Q: What does r²SCANh give for Zn3P4S (Pna21)?
A: The formation energy is -0.4 eV/atom.

Task: estimate the r²SCAN+U result for Ti$_{4}$La$_{3}$SrO$_{12}$ (P1).
Answer: elastic constant (C24) 6.1 GPa, elastic constant (C25) 1.4 GPa, elastic constant (C26) 0.6 GPa, elastic constant (C34) 0.2 GPa, elastic constant (C35) -15.0 GPa and elastic constant (C36) 2.7 GPa

Q: What does r²SCAN give for Pt$_{2}$Rh$_{2}$Ca$_{3}$Ge$_{4}$ (Immm)?
A: The reflectance (450 nm) is 51 %, the reflectance (550 nm) is 55 %, the reflectance (633 nm) is 56 % and the reflectance (650 nm) is 56 %.

Q: What does r²SCAN give for Pt$_{2}$CaB (P6$_{2}$22)?
A: The absorption of a small sphere in water (400 to 700 nm) is 19 μm²/μm³ and the absorption of a small sphere in water (700 to 1350 nm) is 6.0 μm²/μm³.